Computed values

1. monoclinic Hg2Zn2(SO4)3 (C2/c): the Bethe-Salpeter equation (on r2SCAN's bands) binding energy of the lowest singlet exciton by the Bethe-Salpeter equation 1.048 eV, height of the first bright exciton above the lowest singlet 0.000 meV, separation of the lowest singlet from the first that isn't dark 0.000 meV, total oscillator strength of the first bright exciton 0.99 per nm³, best-polarised oscillator strength of the first bright exciton 3.0 per nm³, height of the lowest singlet exciton above the lowest triplet 1026.3 meV
2. monoclinic NaHSO4 (Cc): the Bethe-Salpeter equation (on r2SCAN's bands) binding energy of the lowest singlet exciton by the Bethe-Salpeter equation 1.665 eV, height of the first bright exciton above the lowest singlet 1176 meV, separation of the lowest singlet from the first that isn't dark 0.000 meV, total oscillator strength of the first bright exciton 0.18 per nm³, best-polarised oscillator strength of the first bright exciton 0.5 per nm³, height of the lowest singlet exciton above the lowest triplet 377.1 meV
3. LiWSbO6 (Pbcn): the Bethe-Salpeter equation (on r2SCAN's bands) binding energy of the lowest singlet exciton by the Bethe-Salpeter equation 0.662 eV, height of the first bright exciton above the lowest singlet 0.000 meV, separation of the lowest singlet from the first that isn't dark 0.000 meV, total oscillator strength of the first bright exciton 0.26 per nm³, best-polarised oscillator strength of the first bright exciton 0.8 per nm³, height of the lowest singlet exciton above the lowest triplet 59.4 meV
4. tetragonal KHgI (P4/nmm): the Bethe-Salpeter equation (on r2SCAN's bands) binding energy of the lowest singlet exciton by the Bethe-Salpeter equation 1.229 eV, height of the first bright exciton above the lowest singlet 0.000 meV, total oscillator strength of the first bright exciton 4.22 per nm³, height of the lowest singlet exciton above the lowest triplet 996.4 meV
5. cubic Na2MoO4 (Fd-3m), gap: HSE06: the Bethe-Salpeter equation (on r2SCAN's bands) binding energy of the lowest singlet exciton by the Bethe-Salpeter equation 2.932 eV, height of the first bright exciton above the lowest singlet 276 meV, total oscillator strength of the first bright exciton 0.85 per nm³, best-polarised oscillator strength of the first bright exciton 0.9 per nm³, height of the lowest singlet exciton above the lowest triplet 493.1 meV
6. NaAgSb2O6 (R3): the Bethe-Salpeter equation (on r2SCAN's bands) binding energy of the lowest singlet exciton by the Bethe-Salpeter equation 0.360 eV
7. SO2 (Aea2): the Bethe-Salpeter equation (on r2SCAN's bands) binding energy of the lowest singlet exciton by the Bethe-Salpeter equation 3.408 eV, height of the first bright exciton above the lowest singlet 0.000 meV, separation of the lowest singlet from the first that isn't dark 0.000 meV, height of the lowest singlet exciton above the lowest triplet 1164.5 meV
8. tetragonal Rb3YCl6 (P4_2/m): the Bethe-Salpeter equation (on r2SCAN's bands) binding energy of the lowest singlet exciton by the Bethe-Salpeter equation 1.882 eV, height of the first bright exciton above the lowest singlet 263 meV, separation of the lowest singlet from the first that isn't dark 168 meV, total oscillator strength of the first bright exciton 0.39 per nm³, best-polarised oscillator strength of the first bright exciton 1.2 per nm³, height of the lowest singlet exciton above the lowest triplet 190.2 meV
9. tetragonal CuGaCl4 (P-42c): the Bethe-Salpeter equation (on r2SCAN's bands) binding energy of the lowest singlet exciton by the Bethe-Salpeter equation 0.757 eV, height of the first bright exciton above the lowest singlet 0.000 meV, total oscillator strength of the first bright exciton 0.25 per nm³, best-polarised oscillator strength of the first bright exciton 0.4 per nm³, height of the lowest singlet exciton above the lowest triplet 127.5 meV
10. Ba2ZnWO6 (Fm-3m), gap: HSE06: the Bethe-Salpeter equation (on r2SCAN's bands) binding energy of the lowest singlet exciton by the Bethe-Salpeter equation 1.036 eV, height of the first bright exciton above the lowest singlet 390 meV, total oscillator strength of the first bright exciton 2.05 per nm³, best-polarised oscillator strength of the first bright exciton 2.0 per nm³, height of the lowest singlet exciton above the lowest triplet 369.1 meV
11. CuGe2O3(PO4) (R3): the Bethe-Salpeter equation (on r2SCAN's bands) binding energy of the lowest singlet exciton by the Bethe-Salpeter equation 0.675 eV, height of the first bright exciton above the lowest singlet 0.000 meV, total oscillator strength of the first bright exciton 0.16 per nm³
12. cubic Rb2AgInF6 (Fm-3m): the Bethe-Salpeter equation (on r2SCAN's bands) binding energy of the lowest singlet exciton by the Bethe-Salpeter equation 1.688 eV, height of the first bright exciton above the lowest singlet 1497 meV, height of the lowest singlet exciton above the lowest triplet 394.8 meV
13. triclinic SrTiCl6 (P1), gap: HSE06: the Bethe-Salpeter equation (on r2SCAN's bands) binding energy of the lowest singlet exciton by the Bethe-Salpeter equation 1.626 eV, height of the first bright exciton above the lowest singlet 385 meV, total oscillator strength of the first bright exciton 0.13 per nm³, best-polarised oscillator strength of the first bright exciton 0.4 per nm³, height of the lowest singlet exciton above the lowest triplet 187.9 meV
14. Cs3Ta3O6(BO3)2 (P31m): the Bethe-Salpeter equation (on r2SCAN's bands) binding energy of the lowest singlet exciton by the Bethe-Salpeter equation 0.402 eV, separation of the lowest singlet from the first that isn't dark 0.000 meV, height of the lowest singlet exciton above the lowest triplet 7.4 meV
15. oldhamite (CaS), gap: G0W0: the Bethe-Salpeter equation (on r2SCAN's bands) binding energy of the lowest singlet exciton by the Bethe-Salpeter equation 0.326 eV, height of the first bright exciton above the lowest singlet 26 meV, total oscillator strength of the first bright exciton 5.94 per nm³, best-polarised oscillator strength of the first bright exciton 5.9 per nm³, height of the lowest singlet exciton above the lowest triplet 74.7 meV
16. orthorhombic SnBr2 (Pnma): the Bethe-Salpeter equation (on r2SCAN's bands) binding energy of the lowest singlet exciton by the Bethe-Salpeter equation 0.346 eV, height of the first bright exciton above the lowest singlet 65 meV, total oscillator strength of the first bright exciton 0.93 per nm³, height of the lowest singlet exciton above the lowest triplet 215.0 meV
17. monoclinic Zn2BeH2F4 (C2): the Bethe-Salpeter equation (on r2SCAN's bands) binding energy of the lowest singlet exciton by the Bethe-Salpeter equation 1.831 eV, height of the first bright exciton above the lowest singlet 0.000 meV, separation of the lowest singlet from the first that isn't dark 0.000 meV, total oscillator strength of the first bright exciton 6.96 per nm³, best-polarised oscillator strength of the first bright exciton 20.9 per nm³, height of the lowest singlet exciton above the lowest triplet 537.5 meV
18. rhombohedral CuNbBr3Cl3 (R3): the Bethe-Salpeter equation (on r2SCAN's bands) binding energy of the lowest singlet exciton by the Bethe-Salpeter equation 0.412 eV, height of the first bright exciton above the lowest singlet 0.000 meV, total oscillator strength of the first bright exciton 1.03 per nm³, height of the lowest singlet exciton above the lowest triplet 41.7 meV
19. tetragonal SiS2 (I-42d): the Bethe-Salpeter equation (on r2SCAN's bands) binding energy of the lowest singlet exciton by the Bethe-Salpeter equation 0.224 eV
20. triclinic InHf2NbO8 (P1): the Bethe-Salpeter equation (on r2SCAN's bands) binding energy of the lowest singlet exciton by the Bethe-Salpeter equation 0.598 eV, height of the first bright exciton above the lowest singlet 159 meV, total oscillator strength of the first bright exciton 0.24 per nm³, best-polarised oscillator strength of the first bright exciton 0.7 per nm³, height of the lowest singlet exciton above the lowest triplet 104.3 meV
21. trigonal KNaSO4 (P3m1): the Bethe-Salpeter equation (on r2SCAN's bands) binding energy of the lowest singlet exciton by the Bethe-Salpeter equation 1.382 eV, separation of the lowest singlet from the first that isn't dark 73 meV, height of the lowest singlet exciton above the lowest triplet 223.6 meV
22. monoclinic NaNH2 (C2/c): the Bethe-Salpeter equation (on r2SCAN's bands) binding energy of the lowest singlet exciton by the Bethe-Salpeter equation 0.752 eV, height of the first bright exciton above the lowest singlet 0.000 meV, total oscillator strength of the first bright exciton 2.01 per nm³, best-polarised oscillator strength of the first bright exciton 6.0 per nm³, height of the lowest singlet exciton above the lowest triplet 190.3 meV
23. monoclinic CaSiN2 (Cc), gap: G0W0: the Bethe-Salpeter equation (on r2SCAN's bands) binding energy of the lowest singlet exciton by the Bethe-Salpeter equation 0.632 eV, height of the first bright exciton above the lowest singlet 75 meV, separation of the lowest singlet from the first that isn't dark 0.000 meV, total oscillator strength of the first bright exciton 0.65 per nm³, best-polarised oscillator strength of the first bright exciton 1.9 per nm³, height of the lowest singlet exciton above the lowest triplet 121.2 meV
24. CsTaB2O6 (Pmn21), gap: G0W0: the Bethe-Salpeter equation (on r2SCAN's bands) binding energy of the lowest singlet exciton by the Bethe-Salpeter equation 0.951 eV, height of the first bright exciton above the lowest singlet 200 meV, separation of the lowest singlet from the first that isn't dark 23 meV, total oscillator strength of the first bright exciton 0.32 per nm³, best-polarised oscillator strength of the first bright exciton 1.0 per nm³, height of the lowest singlet exciton above the lowest triplet 236.4 meV